Simulation summary

Task: estimate the r2SCAN result for Ta3CSb (space group Cmcm).
Answer: free-carrier plasma energy without interband screening 3.81 eV, minimum unscreened plasma energy over polarizations 3.16 eV, lowest plasmon energy ħω_pl 20.52 eV, absorptance averaged over the solar spectrum in the opaque limit 43 %, daylight transmittance of a 10 nm film 25 % and width of the hyperbolic frequency range 0.00 eV

Task: estimate the r2SCAN result for Ir2Rh2CoCa2B4 (space group Fmmm).
Answer: free-carrier plasma energy without interband screening 3.26 eV, minimum unscreened plasma energy over polarizations 2.34 eV, lowest plasmon energy ħω_pl 7.90 eV, absorptance averaged over the solar spectrum in the opaque limit 49 %, daylight transmittance of a 10 nm film 25 % and width of the hyperbolic frequency range 0.12 eV

Task: estimate the r2SCAN result for NiNbZrP (space group P21/m).
Answer: free-carrier plasma energy without interband screening 3.59 eV, minimum unscreened plasma energy over polarizations 2.34 eV, lowest plasmon energy ħω_pl 18.98 eV, absorptance averaged over the solar spectrum in the opaque limit 47 %, daylight transmittance of a 10 nm film 25 % and width of the hyperbolic frequency range 0.00 eV

Q: What does r2SCAN give for CaCu2GaAl (space group Imm2)?
A: The free-carrier plasma energy without interband screening is 6.68 eV, the minimum unscreened plasma energy over polarizations is 6.02 eV, the lowest plasmon energy ħω_pl is 13.20 eV, the −ε′/ε″ (633 nm) is 1.2, the absorptance averaged over the solar spectrum in the opaque limit is 29 % and the daylight transmittance of a 10 nm film is 39 %.

Task: estimate the r2SCAN result for Ni6La12P (space group Im-3).
Answer: free-carrier plasma energy without interband screening 1.93 eV, lowest plasmon energy ħω_pl 10.96 eV, −ε′/ε″ (633 nm) 0.23, absorptance averaged over the solar spectrum in the opaque limit 39 %, daylight transmittance of a 10 nm film 28 % and average interband contribution to Im(ε) in the 800–2500 nm range 46

Task: estimate the r2SCAN result for CoMoV2 (space group P4/mmm).
Answer: free-carrier plasma energy without interband screening 4.68 eV, minimum unscreened plasma energy over polarizations 4.50 eV, lowest plasmon energy ħω_pl 15.34 eV, −ε′/ε″ (633 nm) 0.08, absorptance averaged over the solar spectrum in the opaque limit 35 % and daylight transmittance of a 10 nm film 12 %

Q: What does r2SCAN give for Nb2MgC (space group P63/mmc)?
A: The free-carrier plasma energy without interband screening is 2.41 eV, the minimum unscreened plasma energy over polarizations is 2.28 eV, the lowest plasmon energy ħω_pl is 12.32 eV, the absorptance averaged over the solar spectrum in the opaque limit is 46 %, the daylight transmittance of a 10 nm film is 29 % and the width of the hyperbolic frequency range is 0.00 eV.

Task: estimate the r2SCAN result for In6Pd3Sr2 (space group P-62m).
Answer: free-carrier plasma energy without interband screening 4.54 eV, minimum unscreened plasma energy over polarizations 4.29 eV, lowest plasmon energy ħω_pl 10.98 eV, −ε′/ε″ (633 nm) 0.95, absorptance averaged over the solar spectrum in the opaque limit 32 % and daylight transmittance of a 10 nm film 32 %

Q: What does r2SCAN give for CdNi4Er (space group F-43m)?
A: The free-carrier plasma energy without interband screening is 3.73 eV, the lowest plasmon energy ħω_pl is 9.01 eV, the −ε′/ε″ (633 nm) is 0.68, the absorptance averaged over the solar spectrum in the opaque limit is 37 %, the daylight transmittance of a 10 nm film is 30 % and the average interband contribution to Im(ε) in the 800–2500 nm range is 53.

Q: What does r2SCAN give for SrPdPtGa2 (space group P4/nmm)?
A: The free-carrier plasma energy without interband screening is 4.78 eV, the minimum unscreened plasma energy over polarizations is 3.32 eV, the lowest plasmon energy ħω_pl is 11.88 eV, the −ε′/ε″ (633 nm) is 0.75, the absorptance averaged over the solar spectrum in the opaque limit is 32 % and the daylight transmittance of a 10 nm film is 35 %.

Q: What does r2SCAN give for Ru6Zr5Sb (space group Immm)?
A: The free-carrier plasma energy without interband screening is 2.77 eV, the minimum unscreened plasma energy over polarizations is 2.13 eV, the lowest plasmon energy ħω_pl is 13.65 eV, the absorptance averaged over the solar spectrum in the opaque limit is 47 %, the daylight transmittance of a 10 nm film is 19 % and the width of the hyperbolic frequency range is 0.00 eV.

Q: What does r2SCAN give for Mo3Nb2Ti2 (space group C2/m)?
A: The free-carrier plasma energy without interband screening is 4.77 eV, the minimum unscreened plasma energy over polarizations is 4.27 eV, the lowest plasmon energy ħω_pl is 10.63 eV, the −ε′/ε″ (633 nm) is 0.16, the absorptance averaged over the solar spectrum in the opaque limit is 34 % and the daylight transmittance of a 10 nm film is 16 %.